First-principles data

## S2Sb (C2/m, #12)
rev-vdW-DF2 results
computed ΔE (lowest direct gap − fundamental gap, free-standing 1L): 0.41 eV
IP of the freestanding monolayer: 5.57 eV
vacuum potential step across an isolated monolayer: 0.00 eV
computed bandgap difference ΔEg (isolated layer minus bulk crystal): 0.45 eV
total magnetic moment per area of an isolated single layer: 0 μB per nm²